{"compound": "F4 In1 Zn1", "space_group": "P1", "method": "DFT-r2SCAN", "second-order elastic constant C44 [GPa]": 23.5, "second-order elastic constant C55 [GPa]": 35.2, "second-order elastic constant C66 [GPa]": 45.0, "second-order elastic constant C14 [GPa]": -0.3, "second-order elastic constant C15 [GPa]": -10.1, "second-order elastic constant C16 [GPa]": -5.4}
{"compound": "BaSr2V2O8", "space_group": "R-3m", "method": "DFT-r2SCAN", "second-order elastic constant C11 [GPa]": 125, "second-order elastic constant C12 [GPa]": 53.3, "second-order elastic constant C13 [GPa]": 62.8, "second-order elastic constant C33 [GPa]": 198, "second-order elastic constant C44 [GPa]": 39.2, "second-order elastic constant C14 [GPa]": -5.4}
{"compound": "C1 Ca1 Fe2 Sc1 Si2", "space_group": "Cm", "method": "DFT-r2SCAN", "second-order elastic constant C44 [GPa]": 67.1, "second-order elastic constant C55 [GPa]": 78.9, "second-order elastic constant C66 [GPa]": 86.9, "second-order elastic constant C15 [GPa]": -13.3, "second-order elastic constant C25 [GPa]": 1.2, "second-order elastic constant C35 [GPa]": 19.2}
{"compound": "C₆H₈CaN₂O₈S₂", "space_group": "P1̄", "method": "r²SCAN+rVV10", "second-order elastic constant C44 [GPa]": 29.1, "second-order elastic constant C55 [GPa]": 10.6, "second-order elastic constant C66 [GPa]": 8.5, "second-order elastic constant C14 [GPa]": 5.6, "second-order elastic constant C15 [GPa]": 2.2, "second-order elastic constant C16 [GPa]": 1.0}
{"compound": "CuRhS2", "space_group": "R-3m", "method": "DFT-r2SCAN", "second-order elastic constant C11 [GPa]": 148, "second-order elastic constant C12 [GPa]": 59.8, "second-order elastic constant C13 [GPa]": 85.4, "second-order elastic constant C33 [GPa]": 296, "second-order elastic constant C44 [GPa]": 11.0, "second-order elastic constant C14 [GPa]": -1.2}
{"compound": "Br2 Eu1 Ni1 O2 Sr1", "space_group": "I4mm", "method": "r²SCAN+U", "second-order elastic constant C11 [GPa]": 137, "second-order elastic constant C12 [GPa]": 59.3, "second-order elastic constant C13 [GPa]": 21.9, "second-order elastic constant C33 [GPa]": 22.4, "second-order elastic constant C44 [GPa]": 24.1, "second-order elastic constant C66 [GPa]": 64.3}
{"compound": "In1 Ru2 Y3", "space_group": "P4/mmm", "method": "DFT-r2SCAN", "second-order elastic constant C11 [GPa]": 168, "second-order elastic constant C12 [GPa]": 51.9, "second-order elastic constant C13 [GPa]": 68.8, "second-order elastic constant C33 [GPa]": 111, "second-order elastic constant C44 [GPa]": 41.3, "second-order elastic constant C66 [GPa]": 41.1}
{"compound": "Au1 Br1 F6", "space_group": "P2₁", "method": "r²SCAN+rVV10 and r²SCAN", "second-order elastic constant C11 [GPa]": 28.3, "second-order elastic constant C12 [GPa]": 11.7, "second-order elastic constant C13 [GPa]": 9.4, "second-order elastic constant C22 [GPa]": 31.2, "second-order elastic constant C23 [GPa]": 11.0, "second-order elastic constant C33 [GPa]": 33.3}
{"compound": "Al1 O6 Ti2 V1", "space_group": "P1", "method": "r²SCAN+U", "second-order elastic constant C44 [GPa]": 96.0, "second-order elastic constant C55 [GPa]": 99.7, "second-order elastic constant C66 [GPa]": 98.4, "second-order elastic constant C14 [GPa]": 9.7, "second-order elastic constant C15 [GPa]": 19.0, "second-order elastic constant C16 [GPa]": 3.7}
{"compound": "Bi2 Ir1 Sr6", "space_group": "P6̄2m", "method": "r²SCAN+rVV10", "second-order elastic constant C11 [GPa]": 59.8, "second-order elastic constant C12 [GPa]": 20.8, "second-order elastic constant C13 [GPa]": 21.7, "second-order elastic constant C33 [GPa]": 51.3, "second-order elastic constant C44 [GPa]": 20.6}
{"compound": "ZnBe2S3", "space_group": "Fdd2", "method": "DFT-r2SCAN", "second-order elastic constant C11 [GPa]": 174, "second-order elastic constant C12 [GPa]": 32.2, "second-order elastic constant C13 [GPa]": 65.2, "second-order elastic constant C22 [GPa]": 176, "second-order elastic constant C23 [GPa]": 65.0, "second-order elastic constant C33 [GPa]": 138}
{"compound": "B1 Pt6", "space_group": "Fddd", "method": "DFT-r2SCAN", "second-order elastic constant C44 [GPa]": 17.4, "second-order elastic constant C55 [GPa]": 38.5, "second-order elastic constant C66 [GPa]": 35.3}